DFT-r2SCAN gives orthorhombic Y3CdN [No. 74] a conventional cell volume of 446.0 Å³, a number of formula units Z of 4 and a volume per atom of 22.30 Å³.
DFT-r2SCAN gives Ta2W4GeB [Pmmm] a conventional cell volume of 119.8 Å³ and a number of atoms in the cell of 8.
DFT-PBE gives GaTeBr [Pnnm] a conventional cell volume of 439.4 Å³ and a number of atoms in the cell of 12.
DFT-r2SCAN gives BaTa2V2O11 [R-3m] a conventional cell volume (hexagonal axes) of 755.0 Å³, a number of atoms in the cell of 48 and a volume per atom of 15.73 Å³.